At the r2SCAN+rVV10 shifted to the HSE06 gap level, Tl2PdI2Cl4 (C2/m) shows a n(0) of 3.11, an ε_inf of 9.67, an index of refraction at 589 nm of 2.34, an optical birefringence (λ → ∞) of 1.938, a birefringence at 589 nm of 0.889 and an absorption threshold for vertical transitions at α = 1 μm⁻¹ of 1.18 eV. At the r2SCAN level, US2O9 (P-1) shows a mean atomic volume of 14.3 Å³ per atom. According to r2SCAN+rVV10, non-crystalline antimony-tellurium-selenium (49 at.% Sb, 29 at.% Te and 22 at.% Se) (remark: a learned potential made the glass) has a mass density (ρ) of 5.74 g/cm3. According to r2SCAN with HSE06 band edges, Si(111) contacted by C49-TiSi2, with Pd segregation (remark: this method failed its lab check) has a Schottky barrier height for electrons of 0.59 eV and a Schottky barrier height for holes of 0.53 eV.